Calculated properties

hybrid DFT (HSE06) gives (NH4)2Ni(H2P2O7)2·2H2O (P-1) a largest sphere-integrated Ni moment magnitude of 1.75 Bohr magnetons.
hybrid DFT (HSE06) predicts that CaCr₂O₆ (C2/m) has a largest sphere-integrated Cr moment magnitude of 0.82 Bohr magnetons and a largest sphere-integrated O moment magnitude of 0.12 Bohr magnetons.
hybrid DFT (HSE06) predicts that CaIrCl6 (C2/m) has a largest sphere-integrated Ir moment magnitude of 0.58 Bohr magnetons.
hybrid DFT (HSE06) predicts that Cu3Al14S24 (Cm) has a largest sphere-integrated S moment magnitude of 0.34 Bohr magnetons and a largest sphere-integrated Cu moment magnitude of 0.26 Bohr magnetons.
hybrid DFT (HSE06) predicts that Ba₅Bi₃O (I4/mcm) has a largest sphere-integrated Bi moment magnitude of 0.20 Bohr magnetons.
hybrid DFT (HSE06) gives CsTmMnBr6 (P312) (remark: 4f moments left out) a largest sphere-integrated Mn moment magnitude of 4.57 Bohr magnetons.
hybrid DFT (HSE06) gives MgMnTi(PO₄)₃ (Cc) a largest sphere-integrated Mn moment magnitude of 3.27 Bohr magnetons.
hybrid DFT (HSE06) gives Ba3Fe2SnO9 (P-3m1) a largest sphere-integrated Fe moment magnitude of 3.64 Bohr magnetons.